compound & space group & method & result \\
\hline
ordered BaAg$_2$In$_{1.5}$Ga$_{0.5}$ & No. 115 & DFT-r2SCAN & Ba-site V$_{zz}$ 1.39 ×10²¹ V/m²; electric field gradient asymmetry η at the barium nucleus 0.33; abs(C$_Q$) for Ba 7.95 MHz; highest-frequency Ba NQR line 4.04 MHz; Ga-site V$_{zz}$ -3.21 ×10²¹ V/m²; electric field gradient asymmetry η at the gallium nucleus 0.00 \\
In$_2$GeS & No. 122 & DFT-r2SCAN & magnetic moment 0.00 μ_B/atom \\